anatase (titanium(IV) oxide), nitrogen on the oxygen site complexed with fluorine on the oxygen site (NO–FO) | r2SCAN meta-GGA (remark: F_O–N_O(+8) may not be converged; the host may rearrange around N_O(+7); N_O(+7) may not be converged) | binding energy E_b ((F_{O}-N_{O})^{8+} formed from F_{O}^{+} + N_{O}^{7+}, positive if bound): -1.25 eV
tetragonal Li2O4SnZn (I-4m2), (100) slab | PET-MAD, on structures that it relaxed and DFT didn't (remark: on (100), with the saddle 0.29 eV below the gas) | MLIP activation barrier E_a for NH3 dissociation from the gas phase at MLIP-optimized geometries: 0.00 eV
CaF2 (Fm-3m), Na on Ca's site next to interstitial F | HSE06 hybrid DFT (remark: the host may rearrange around F_i(+1)) | binding energy E_b ((Na_{Ca}-F_{i})^{+} formed from Na_{Ca}^{0} + F_{i}^{+}, positive if bound): 0.52 eV
orthorhombic Mg2Se2SiTe2 (Fmm2) | r2SCAN meta-GGA | average high-frequency dielectric constant: 5.202 | isotropically averaged refractive index n(λ → ∞): 2.281
tetragonal Al2HfZr (P4/mmm) | r2SCAN meta-GGA | ε_2 at 3 eV excluding the intraband (Drude) term: 14 | ε_2 at 5 eV excluding the intraband (Drude) term: 9.9
MnAu6Sn (C2/m) | r2SCAN meta-GGA | Mn 3d contribution to N(E_F) in states per eV per Mn atom: 0.27 | Au 5d contribution to N(E_F) in states per eV per Au atom: 0.076 | Sn 5s contribution to N(E_F) in states per eV per Sn atom: 0.083 | Sn 5p contribution to N(E_F) in states per eV per Sn atom: 0.52
monoclinic F4RhTl (C2/c) | r2SCAN meta-GGA | bulk modulus B_0: 49 GPa
triclinic GaO8Si3Tl (P-1) | r2SCAN meta-GGA | volume per atom: 14.6 Å^3/atom
NiCN2 (Cmcm) | DFT (PBEsol) | largest local spin magnetic moment μ_spin: 1.140 μ_B
triclinic BiCu8 (P-1) | r2SCAN meta-GGA | enthalpy of formation: 0.03 eV per atom
rhombohedral AuPdSr6 (R-3) | r2SCAN meta-GGA | worst-axis ρ_0λ: 40.3 ×10⁻¹⁶ Ω m² | current spin polarisation P: 4 %
orthorhombic Fe4Ni2PdPt (Cmmm), at a pressure of 2.5 GPa | DFT (PBEsol) (remark: doubtful) | MAE per atom (> 0 for easy axis): -0.078 meV per atom | volumetric magnetocrystalline anisotropy K_mc (positive for easy axis, negative for easy plane): -1.050 MJ/m³